DFT results

Ga7PAs2Sb4 (space group R3m) by GGA-PBEsol -> unit cell volume (hexagonal axes) 1078 Å³, number of formula units Z 3
TaZr3Se8 (space group R-3m) by r²SCAN+rVV10 -> unit cell volume (hexagonal axes, Z = 3) 904.7 Å³
SnAuTlF6 (space group P3m1) by GGA-PBE -> cell volume V 157.3 Å³, number of atoms in the cell 9
FeHfSr2O6 (space group Fm-3m) by r²SCAN -> unit cell volume (Z = 4) 482.5 Å³
LuNiGa4 (space group Cmcm) by r²SCAN -> unit cell volume 391.2 Å³, number of atoms in the cell 24, volume per atom 16.30 Å³
Al3P2As (space group Cm) by PET-MAD-S 1.6 (machine-learned potential) -> unit cell volume 511.1 Å³, number of formula units Z 4, volume per atom 21.30 Å³
NaScSe2 (space group P-3m1) by HSE -> volume of the conventional unit cell (Z = 1) 93.05 Å³
Sb4Se3Te3 (space group C2) by GGA-PBEsol -> conventional cell volume 583.6 Å³, number of formula units Z 2
GaCd2AgSe4 (space group I-42m) by r²SCAN+rVV10 -> unit-cell volume 422.5 Å³, number of formula units Z 2, volume per atom 26.41 Å³
Mg4CuAs3 (space group P-6m2) by GGA-PBEsol -> volume of the unit cell (8 atoms) 168.4 Å³
Al3InP2Sb2 (space group Cmm2) by AM05 -> unit cell volume 413.4 Å³, number of atoms in the cell 16
Cu3Mn2Hf (space group P4/mmm) by r²SCAN (remark: doubtful) -> conventional cell volume (Z = 1) 86.77 Å³, volume per atom 14.46 Å³
C5H13N3O3 (space group P-1) by r²SCAN+D3(BJ) -> volume of the conventional unit cell 417.4 Å³, number of atoms in the cell 48
lithium gallium selenide (LiGaSe2) (space group P-4m2) by GGA-PBEsol -> cell volume V 90.74 Å³, number of formula units Z 1
TlNiY (space group Pnma) by r²SCAN -> unit cell volume (Z = 4) 246.6 Å³, volume per atom 20.55 Å³
CuPd6Te (space group C2/m) by r²SCAN -> cell volume V (16 atoms) 245.8 Å³
Pb2RbP5O15 (space group Pc) by r²SCAN -> conventional cell volume 659.2 Å³, number of formula units Z 2
OsPrSi (space group I4_1md) by r²SCAN -> volume of the unit cell (12 atoms) 255.5 Å³
CuAuCo2 (space group P4/mmm) by PET-OMat-S (machine-learned potential) -> unit cell volume (4 atoms) 52.09 Å³
Ag5MgBaP2 (space group P4/mmm) by MACE-MPA-0 (machine-learned potential) -> unit cell volume 179.1 Å³, number of atoms in the cell 9, volume per atom 19.90 Å³
GaInAu2O4 (space group P-3m1) by HSE -> volume of the conventional unit cell 106.9 Å³, number of formula units Z 1
BeLi4O3 (space group C222_1) by r²SCAN -> conventional cell volume 245.8 Å³, number of atoms in the cell 32, volume per atom 7.680 Å³
Rb2Cd2SnTe4 (space group C2/m) by LDA -> unit cell volume 611.4 Å³, number of atoms in the cell 18, volume per atom 33.97 Å³
Cd3Nb2P4 (space group P-43m) by GGA-PBEsol -> cell volume V 193.5 Å³, number of atoms in the cell 9, volume per atom 21.50 Å³
V3TaO10 (space group Pc) by r²SCAN+U -> cell volume V (28 atoms) 299.9 Å³, volume per atom 10.71 Å³
CsRbSc2O4 (space group P2/m) by r²SCAN+rVV10 -> volume of the unit cell 121.8 Å³, number of formula units Z 1
α′-InAg3 by SevenNet-0 (machine-learned potential) -> cell volume 76.13 Å³, number of atoms in the cell 4
Rb2ReO2F4 (space group C2/m) by r²SCAN -> cell volume V 297.7 Å³, number of formula units Z 2
Be4SO3 (space group Amm2) by GGA-PBEsol -> unit cell volume 141.4 Å³, number of formula units Z 2
Ga8YLa7O24 (space group Pm) by HSE -> conventional cell volume (Z = 1) 468.8 Å³
Bi2O5S (space group P1) by r²SCAN -> cell volume 116.2 Å³, number of atoms in the cell 8, volume per atom 14.52 Å³
VSi2C2Sn (space group P3m1) by MACE-MPA-0 (machine-learned potential) -> unit cell volume (12 atoms) 177.5 Å³